CaPdNiP2 (space group I-4m2) | HISS | computed bandgap energy: 0.00 eV
Mn₄TaZn (space group F4̄3m) | r²SCAN | Curie–Weiss θ: -1170 K
PbSb2O6-type calcium metaantimonate (space group P3̄1m), Si substituting for Sb (Si_Sb) | HSE06 | (0/-1) charge transition level above the VBM: 1.51 eV | (0/-1) charge transition level below the CBM: 3.27 eV
SnSe (tin selenide) (space group Fmm2) | r²SCAN+rVV10 | imaginary part of the interband dielectric function at 0.5 eV: 0.00 | imaginary part of the interband dielectric function at 0.75 eV: 0.16 | imaginary part of the interband dielectric function at 1 eV: 8.8 | imaginary part of the interband dielectric function at 1.25 eV: 8.2 | imaginary part of the interband dielectric function at 1.5 eV: 10 | imaginary part of the interband dielectric function at 2 eV: 26
Ba3GeO5 (space group R3m) | r²SCAN | electron occupation of the 2p subshell per oxygen atom: 5.3 | centre of gravity of the occupied O 2p states with respect to the top of the valence band: -1.95 eV
PrCuGe2 (space group Cmcm) | r²SCAN | ρ_calc: 7.42 g cm⁻³ | energy relative to the most stable decomposition products: 0 meV/atom | N(EF): 0.22 per eV per atom
GaIrV (space group P6̄2m) | MACE-MPA-0 (machine-learned potential) | formation energy from the elements: -0.44 eV/atom
non-crystalline HfO₂-Al₂O₃-TiO₂ (molar ratio 65.8:24.2:9.9) | r²SCAN+rVV10 (remark: a learned potential made the glass) | Cahill-Watson-Pohl minimum thermal conductivity at T = 300 K: 1.1 W/m·K | high-temperature minimum thermal conductivity (Cahill model): 1.2 W/m·K | speed of sound (longitudinal): 5.52 km/s | transverse elastic wave velocity: 2.90 km/s
Fm3̄m PaAs(100)/F4̄3m InP(100) | r²SCAN+rVV10 | minimum interfacial distance: 2.92 Å | interface dipole: -0.64 eV
Li3VO4 (space group Pmn21) | r²SCAN | wavenumber of the most intense Raman band: 842 cm⁻¹ | integrated intensity of the strongest Raman line as a percentage of the total: 43 | Raman efficiency (strongest line): 150 ×10⁻⁹ per cm per sr | combined scattering efficiency of all Raman-active modes: 340 ×10⁻⁹ per cm per sr | ⟨ε∞⟩: 3.06
B₆Co₁₂Dy (space group R3̄m) | r²SCAN | elastic shear modulus: 118 GPa | elastic modulus (E): 299 GPa | negative ratio of transverse to axial strain: 0.27 | ρ_calc: 8.39 g cm⁻³ | B: 218 GPa | universal anisotropy index A^U: 0.25
InPd₂Ta (space group P4/mmm) | r²SCAN | bulk elastic modulus: 167 GPa
Bi₃Ca₆O₂ (space group I4/mmm) | r²SCAN+rVV10 (remark: metallic, and in good metals electrons carry most of the heat) | K/μ: 2.29 | compressional wave velocity: 3.86 km/s | transverse sound velocity: 2.03 km/s | mean sound velocity vm: 2.27 km/s | characteristic Debye temperature Θ: 228 K | minimum phonon thermal conductivity: 0.50 W/m·K
non-crystalline Al₂O₃-SrO-K₂O (molar ratio 52.1:34.7:13.2) | r²SCAN+rVV10 (remark: a learned potential made the glass) | density d: 3.13 g cm⁻³
AcBr₆In₂Na (space group R3) | r²SCAN+rVV10 | electron DOS effective mass: 3.7 m_e | electron effective density of states (Nc) at 300 K: 1.8e+20 cm⁻³ | spacing of the two lowest CBs: 0.13 eV | hole mass: 4.5 m_e | hole density-of-states effective mass: 6.0 m_e | valence-band effective DOS at 300 K: 3.7e+20 cm⁻³
ClF₂In (space group C222₁) | HSE06 | computed smallest direct gap: 4.24 eV
LiMnBO₃ (lithium manganese borate) (space group P6̄) | HSE06 | computed bandgap energy: 4.21 eV
GaSrZn₃ (space group I4mm) | LDA | electronic DOS in a window of about ±0.2 eV centered on the Fermi energy: 0.447 states/eV per atom
Ba₃P₄Sn₂ (space group P2₁/c), S substituting for P (S_P), site 4e at 0.07 0.68 0.2, in the growth that favours it most | r²SCAN+rVV10 with HSE06 band edges (remark: further charges may be stable) | formation energy (EF = Eg/2): 0.52 eV
Ge₁₁O₂₄Pd (space group C2) | r²SCANh | computed bandgap energy: 3.25 eV
As₂HfMn (space group P3̄m1), neutral C at an interstitial site (Cᵢ), 32-atom cell | r²SCAN | maximum atomic displacement in the host lattice: 0.758 Å
Ag2P2O7 (space group C2/m), +2.25% shear strain between [001] and [010] | PBEsol | electronic DOS in a window of about ±0.4 eV centered on the Fermi energy: 0.304 states/eV per atom | total energy per atom referenced to zero strain: 0.807 meV/atom | stress in shear: 0.887 GPa
SnCuGe (space group F-43m) | AM05 | atomic volume: 19.3 Å3/atom
SrCu (space group P63/mmc) | r²SCAN | atomic volume: 31.2 Å3/atom
amorphous Si81La14Al5 oxynitride with 56% N | r²SCAN+rVV10 (remark: a learned potential made the glass; this method failed its lab check; its conductivities tend to be low) | κAF(100 K): 0.388 W/m·K | κAF(150 K): 0.601 W/m·K | κAF(200 K): 0.761 W/m·K | κAF(250 K): 0.880 W/m·K | κAF(400 K): 1.09 W/m·K | κAF(500 K): 1.17 W/m·K
Cu₃In₇ (space group Im3̄m) | r²SCAN | elastic shear modulus: 14 GPa | elastic modulus (E): 40 GPa
Co₂La₂Te (space group P6₃/mmc) | r²SCAN | bulk elastic modulus: 68 GPa
C11H13BrN2O2S2 (space group P-1) | r²SCAN+rVV10 | formation energy from the elements: -0.10 eV/atom
AgTe₂Y (space group P4̄2₁m), at 300 K | r²SCAN+rVV10 | lattice thermal conductivity along the a axis within a single 100 nm grain: 0.91 W/m·K | intragrain lattice thermal conductivity along b for a grain size of 100 nm: 0.91 W/m·K | κL along c in a single 100 nm grain: 0.69 W/m·K
AlIrO₆Sc (space group P3̄1c) | r²SCAN | elastic shear modulus: 94.1 GPa | elastic modulus (E): 242 GPa | negative ratio of transverse to axial strain: 0.28 | ρ_calc: 6.22 g cm⁻³ | B: 181 GPa | universal anisotropy index A^U: 0.27
beta-germanium disulfide | PBEsol | computed bandgap energy: 2.25 eV; vs measured: GeS2 (phase not stated): band gap 3.4 eV
CaLa2Se4 (space group Cmcm) | r²SCAN+rVV10 | main component Vzz of the EFG tensor at Ca: 2.60 ×10²¹ V/m² | EFG asymmetry (Ca): 0.60 | magnitude of CQ(Ca): 2.57 MHz | highest-frequency Ca NQR line: 0.529 MHz | main component Vzz of the EFG tensor at La: -3.82 ×10²¹ V/m² | EFG asymmetry (La): 0.34